Calculations on Li4MnFe3As4O16 [Pm] with HSE06 (remark: not the ground state) yield a magnetic moment of 17.00 μB per formula unit.
With PBEsol+SOC, we obtain for PrRhNiSnSb [P4/nmm] (remark: another spin order may be lower) a magnetic moment of 2.23 μB per formula unit.